Within r2SCAN+rVV10, amorphous Si52Al25Zr23 oxide (remark: a learned potential made the glass) is found to have an electronic dielectric constant of 2.74 and a static dielectric constant of 7.60.
Within r2SCAN+rVV10, amorphous hafnium aluminum zirconium oxynitride (Hf0.36Al0.35Zr0.29O0.951N0.583) (remark: a learned potential made the glass) is found to have an electronic dielectric constant of 5.08 and a static dielectric constant of 20.5.
Within r2SCAN+rVV10, a-Al0.45Sr0.33Hf0.22Ox (remark: a learned potential made the glass) is found to have an electronic dielectric constant of 3.12 and a static dielectric constant of 11.5.
a-Ga0.53Zn0.33W0.14Ox was studied in r2SCAN+rVV10 (remark: a learned potential made the glass), where its electronic dielectric constant equals 3.70 and its static dielectric constant equals 12.4.
a-Al0.67Si0.16Ba0.12Sr0.05Ox was studied in r2SCAN+rVV10 (remark: a learned potential made the glass), where its electronic dielectric constant equals 2.71 and its static dielectric constant equals 8.76.
a-In0.51Sn0.29Zn0.12Ge0.08Ox was studied in r2SCAN+rVV10 (remark: a learned potential made the glass), where its electronic dielectric constant equals 4.27 and its static dielectric constant equals 14.8.
a-Se0.62Si0.28Ga0.1 was studied in r2SCAN+rVV10 (remark: a learned potential made the glass), where its electronic dielectric constant equals 5.46 and its static dielectric constant equals 7.62.
Within r2SCAN+rVV10, a-Ta0.52Si0.33Nb0.15Ox (remark: a learned potential made the glass) is found to have an electronic dielectric constant of 3.52 and a static dielectric constant of 12.3.